{"formula": "F1 O11 V6", "sg": "Pm", "xc": "HSE", "size of the largest magnetic moment inside any vanadium atomic sphere [μ_B]": 1.41}
{"formula": "P1 Rh1 Te1", "sg": "Pbca", "xc": "r²SCAN", "energy above the convex hull [meV atom⁻¹]": 0.0, "cohesive energy per atom [eV atom⁻¹]": 4.31, "density ρ [g/cm³]": 7.61, "DFT+SOC formation energy [eV atom⁻¹]": -0.603}
{"formula": "paraelectric SbSI", "sg": "Pnma", "xc": "r²SCAN+rVV10", "energy above the convex hull [meV atom⁻¹]": 0.0, "cohesive energy per atom [eV atom⁻¹]": 2.82, "density ρ [g/cm³]": 5.17, "DFT+SOC formation energy [eV atom⁻¹]": -0.366, "expt.": "density 5.33 g/cm³ (308 K, X-ray); SbSI (phase not stated): formation enthalpy -25.4 kcal/mol (vapour pressure measurement)"}
{"formula": "Al1 Co2 Mn1", "sg": "Fm-3m", "case": "(1 1 0) facet", "xc": "BEEF-vdW, on RPBE's structures", "BEEF-vdW hydrogen adsorption energy E_ads [eV]": -0.75, "E_ads of CO (BEEF-vdW) [eV]": -2.04, "BEEF-vdW adsorption energy difference E_ads(H) − E_ads(CO) [eV]": 1.28}
{"formula": "Al2 Pd5 Y1", "sg": "I4/mmm", "xc": "r²SCAN", "density ρ [g/cm³]": 8.92, "E_compound − E_competing phases [meV atom⁻¹]": -36, "cohesive energy per atom [eV atom⁻¹]": 4.93, "density of states at the Fermi level [per eV per atom]": 0.24}
{"formula": "Cd1 S1", "sg": "P63mc", "case": "(10-10) facet, top layer Cd1 S1, then Cd2S2", "xc": "r²SCAN+rVV10", "γ_surf [J m-2]": 0.65}
{"formula": "Ag1 La1 O8 S2", "sg": "P-1", "xc": "r²SCAN", "band gap pressure coefficient [meV/GPa]": 21.2, "computed dE_g/d ln V [eV]": -1.53, "computed dE_g^dir/d ln V [eV]": -1.50, "modulus of hydrostatic compression [GPa]": 72.4}
{"formula": "Br6 Ca1 Hg1 U1", "sg": "P-31c", "xc": "r²SCAN+rVV10", "energy above the convex hull [meV atom⁻¹]": 95, "cohesive energy per atom [eV atom⁻¹]": 3.55, "density ρ [g/cm³]": 4.32, "DFT+SOC formation energy [eV atom⁻¹]": -1.539}
{"formula": "K2 N2 Si1", "sg": "Ibam", "xc": "r²SCAN", "c-axis hole effective mass [m_e]": 0.78, "hole effective mass along [010] [m_e]": 2.3, "hole effective mass along the a axis [m_e]": 6.4}
{"formula": "rock salt SrTe", "case": "Sr-site vacancy (V_Sr), in the growth regime where the defect forms most readily", "xc": "r²SCAN+rVV10 with HSE06 band edges", "E_form at the VBM (q = -1) [eV]": 2.87, "E_form at the VBM (q = -2) [eV]": 3.66}
{"formula": "Al1 Ba2 Se5 Y1", "sg": "P-1", "case": "Si substitutional on Al (Si_Al), in the growth regime where the defect forms most readily", "xc": "r²SCAN+rVV10 with HSE06 band edges", "ΔHf (EF = E_VBM + Eg/2) [eV]": 0.19}
{"formula": "Nb3Pd gate on a-HfSiO4", "xc": "r²SCAN", "remark": "a learned potential made the glass", "work function Φ of the detached electrode [eV]": 3.950, "work of adhesion Wad for rigid separation [J m-2]": 1.519}
{"formula": "Ca1 O6 Te1 Zn2", "sg": "R3", "xc": "r²SCAN", "energy above the convex hull [meV atom⁻¹]": 67, "cohesive energy per atom [eV atom⁻¹]": 4.26, "density ρ [g/cm³]": 5.55, "DFT+SOC formation energy [eV atom⁻¹]": -1.820}
{"formula": "Al1 Ni2 Sb1 Zr2", "sg": "I-42d", "case": "conduction electrons", "xc": "HSE06 with spin–orbit coupling", "absolute Seebeck coefficient S(T = 900 K) at doping level N = 1e+18 cm⁻³ [μV K⁻¹]": -328, "absolute Seebeck coefficient S(T = 900 K) at doping level N = 1e+19 cm⁻³ [μV K⁻¹]": -416, "absolute Seebeck coefficient S(T = 900 K) at doping level N = 1e+20 cm⁻³ [μV K⁻¹]": -282, "absolute Seebeck coefficient S(T = 900 K) at doping level N = 1e+21 cm⁻³ [μV K⁻¹]": -112}
{"formula": "Ag1 I6 K1 Sn2", "sg": "R3", "xc": "r²SCAN+rVV10", "Vzz(K) [×10²¹ V/m²]": 0.22, "K-site field-gradient asymmetry parameter": 0.00, "K quadrupolar coupling constant CQ (absolute value) [MHz]": 0.317, "highest ν_NQR(K) [MHz]": 0.158, "Vzz(Ag) [×10²¹ V/m²]": -0.056, "Ag-site field-gradient asymmetry parameter": 0.00}
{"formula": "Sr2MgAlIn2", "sg": "Cm", "case": "+2.25% uniaxial strain along [010]", "xc": "DFT-LDA", "mean density of states in a window of roughly ±0.2 eV centred on EF [states/eV per atom]": 0.445}
{"formula": "K1 Nb1 O2", "sg": "P63/mmc", "xc": "HSE", "computed band gap Eg [eV]": 2.10}
{"formula": "Ag2 Cu1 Sr2", "sg": "C2/m", "xc": "r²SCAN", "worst-axis resistivity scaling figure of merit ρ0 × λ [×10⁻¹⁶ Ω m²]": 26.5}
{"formula": "Co1 Fe2 Ir6", "sg": "P-31m", "xc": "r²SCAN", "remark": "doubtful", "lowest zone-centre optic mode frequency (negative when imaginary) [1/cm]": 90.27}
{"formula": "Cd2 Hg1 S1 Te2", "sg": "I-4m2", "xc": "PET-OMAD-S+D3(BJ) (machine-learned potential)", "lowest zone-centre optic mode frequency (negative when imaginary) [1/cm]": 15.92}
{"formula": "Au1 Nb4 Ta1", "sg": "P2/m", "xc": "r²SCAN", "⟨V_Bader⟩(Ta) [Å3]": 17.9, "⟨V_Bader⟩(Nb) [Å3]": 16.9, "⟨V_Bader⟩(Au) [Å3]": 21.4}
{"formula": "Ag1 Ba2 Cu1 N1", "sg": "P21/m", "xc": "r²SCAN+rVV10", "⟨V_Bader⟩(Ba) [Å3]": 28.6, "⟨V_Bader⟩(Cu) [Å3]": 19.6, "⟨V_Bader⟩(Ag) [Å3]": 34.1, "⟨V_Bader⟩(N) [Å3]": 17.9}
{"formula": "Al2 In1 N6 Sc2 Y1", "sg": "Cm", "case": "[001], [010] shear strain component = +4.5%", "xc": "MGGAC", "computed band gap Eg [eV]": 1.67}
{"formula": "Cu3 K1 Na4 Pt7", "sg": "C2/m", "xc": "r²SCAN", "shear modulus of elasticity [GPa]": 49, "elastic modulus [GPa]": 127}